Simulation summary

When NiPdCu2 (P4/mmm) is calculated with DFT-r2SCAN, the plasma energy ħω_p is 4.85 eV, the root-mean-square Fermi velocity is 4.27 ×10⁵ m/s, the ρλ is 10.4 ×10⁻¹⁶ Ω m², the minimum plasma frequency is 4.50 eV, the maximum plasma frequency is 5.50 eV and the best-axis ρλ is 8.98 ×10⁻¹⁶ Ω m².
We ran DFT-r2SCAN on La2Ni16In (R3m) and found that its plasma energy ħω_p is 2.64 eV, its root-mean-square Fermi velocity is 1.85 ×10⁵ m/s, its ρλ is 17.5 ×10⁻¹⁶ Ω m², its minimum plasma frequency is 2.38 eV, its maximum plasma frequency is 2.76 eV and its best-axis ρλ is 16.4 ×10⁻¹⁶ Ω m².
When CaPtGe2Si (I4mm) is calculated with DFT-r2SCAN, the plasma energy ħω_p is 4.99 eV, the root-mean-square Fermi velocity is 7.84 ×10⁵ m/s, the ρλ is 16.4 ×10⁻¹⁶ Ω m², the minimum plasma frequency is 4.67 eV, the maximum plasma frequency is 5.14 eV and the best-axis ρλ is 16.0 ×10⁻¹⁶ Ω m².
We ran DFT-r2SCAN on NaNiUSe3 (Cmcm) and found that its plasma energy ħω_p is 1.39 eV, its root-mean-square Fermi velocity is 2.20 ×10⁵ m/s, its ρλ is 59.2 ×10⁻¹⁶ Ω m², its minimum plasma frequency is 0.36 eV, its maximum plasma frequency is 2.20 eV and its best-axis ρλ is 24.3 ×10⁻¹⁶ Ω m².
When Na3Sr(BO3)2 (P-3m1) is calculated with DFT-r2SCAN, the plasma energy ħω_p is 1.22 eV, the root-mean-square Fermi velocity is 1.49 ×10⁵ m/s, the ρλ is 51.1 ×10⁻¹⁶ Ω m², the minimum plasma frequency is 0.24 eV, the maximum plasma frequency is 1.49 eV and the best-axis ρλ is 34.5 ×10⁻¹⁶ Ω m².
When V6WMo3 (P21/m) is calculated with DFT-r2SCAN, the plasma energy ħω_p is 5.29 eV, the root-mean-square Fermi velocity is 4.27 ×10⁵ m/s, the ρλ is 8.65 ×10⁻¹⁶ Ω m², the minimum plasma frequency is 5.15 eV, the maximum plasma frequency is 5.40 eV and the best-axis ρλ is 8.34 ×10⁻¹⁶ Ω m².
We ran DFT-r2SCAN on Y2Ni5P3 (Cmc2_1) and found that its plasma energy ħω_p is 2.25 eV, its root-mean-square Fermi velocity is 2.42 ×10⁵ m/s, its ρλ is 24.6 ×10⁻¹⁶ Ω m², its minimum plasma frequency is 1.17 eV, its maximum plasma frequency is 3.06 eV and its best-axis ρλ is 13.7 ×10⁻¹⁶ Ω m².
We ran DFT-r2SCAN on La2Pd3AgSb4 (P-4m2) and found that its plasma energy ħω_p is 3.25 eV, its root-mean-square Fermi velocity is 5.00 ×10⁵ m/s, its ρλ is 25.7 ×10⁻¹⁶ Ω m², its minimum plasma frequency is 2.93 eV, its maximum plasma frequency is 3.40 eV and its best-axis ρλ is 23.5 ×10⁻¹⁶ Ω m².